First-principles data

| compound | space group | functional | result |
|---|---|---|---|
| SiTe (silicon monotelluride) | Cmc2₁, no. 36 | HSE06 with spin–orbit coupling | n_i(600 K) 1.1e+16 cm^-3; n_i(900 K) 4.1e+17 cm^-3 |
| Rh2WO6 | P42/mnm | HSE06 with spin–orbit coupling | n_i(900 K) 1.8e+17 cm^-3 |